Formula; Symmetry; Method; Result
AgLiGeF₆; P3̄1c; r2SCAN; unit cell volume (Z = 2) 233.5 Å³
cesium pentafluoroaluminate (Cs₂AlF₅); P4/mmm; HSE06; unit cell volume (Z = 1) 170.3 Å³
ScCsP₂S₇; C2; HSEsol; "unit cell volume 578.6 Å³; number of atoms in the cell 22; volume per atom 26.30 Å³"
silver indium telluride (AgInTe₂); R3m; r2SCAN; unit cell volume (hexagonal axes, Z = 3) 410.9 Å³
Al₂GaBN₄; Pm; r²SCAN+SOC; unit cell volume (Z = 1) 75.47 Å³
Bi₃Sc₄Se; Cmmm; r²SCAN+rVV10; "unit cell volume 401.9 Å³; number of atoms in the cell 16"
indium(I) selenide (In₂Se); P3̄m1; MACE-MPA-0 (machine-learned potential); unit cell volume (Z = 1) 85.83 Å³
Ba₆Ge₂₅ clathrate; -; BLYP; unit cell volume (Z = 4) 3541 Å³
GaNiCoMg; F4̄3m; r2SCAN; unit cell volume (16 atoms) 201.4 Å³
Ga5N3As2; C2; r²SCAN+D3(BJ)-ATM+SOC; unit cell volume (20 atoms) 299.7 Å³
T-lanthanum cuprate; I4/mmm; TPSS; unit cell volume (14 atoms) 189.2 Å³
RbIO3; Pmn21; PBEsol+D3(BJ); "unit cell volume 169.3 Å³; number of atoms in the cell 10"
AlInAuCuTe₄; C2; LC-ωPBE; unit cell volume (16 atoms) 461.7 Å³
Sn₂Au₃Ag₃; Pm; PET-OMat-S (machine-learned potential); "unit cell volume 157.1 Å³; number of atoms in the cell 8; volume per atom 19.64 Å³"
Mg2TaN3; Cmc21; r²SCAN+rVV10; "unit cell volume (24 atoms) 313.9 Å³; volume per atom 13.08 Å³"
Sn5CdTeSe5; Cm; PBEsol; "unit cell volume 633.6 Å³; number of formula units Z 2"
Co4Rh; I4/m; PBEsol; unit cell volume (Z = 2) 112.0 Å³
Rh₄V₃LiSb₃Te; P4̄3m; r2SCAN; "unit cell volume (Z = 1) 222.0 Å³; volume per atom 18.50 Å³"
fcc Ir; Fm-3m; r²SCAN+rVV10; "unit cell volume 56.94 Å³; number of atoms in the cell 4; volume per atom 14.24 Å³"
CuCsO₂; Cmcm; PET-OMAD-S (machine-learned potential); unit cell volume (16 atoms) 341.3 Å³
OsV₂Ta; Fm3̄m; r2SCAN; "unit cell volume 229.1 Å³; number of atoms in the cell 16; volume per atom 14.32 Å³"
Pa₄N₅Te₃; Cmcm; r2SCAN; unit cell volume (48 atoms) 969.6 Å³
LuLiTe₂; P3̄m1; HSE06; unit cell volume (Z = 1) 110.3 Å³
AlVW2O10; P-4; r2SCAN; unit cell volume (14 atoms) 179.9 Å³
diamond cubic Si; Fd-3m; rSCAN; unit cell volume (8 atoms) 160.5 Å³
Ga₂In₃BN₆; P3m1; PBE; "unit cell volume 155.6 Å³; number of atoms in the cell 12"
PbSiCSn; R3m; rev-vdW-DF2; "unit cell volume (hexagonal axes) 503.7 Å³; number of formula units Z 6"
spinel tin nitride; -; HSE06; unit cell volume (56 atoms) 728.6 Å³
Hg₃SnS₄; P4/mmm; rev-vdW-DF2; unit cell volume (Z = 1) 174.5 Å³
AuAgPd₂W₂; Imma; PET-OMat-S (machine-learned potential); "unit cell volume 390.2 Å³; number of atoms in the cell 24"
Pu₃YNa₄S₈; R3̄m; r2SCAN; unit cell volume (hexagonal axes, Z = 3) 1130 Å³
Ti₂MnBa₃O₉; P3̄m1; r²SCAN+U; unit cell volume (15 atoms) 187.1 Å³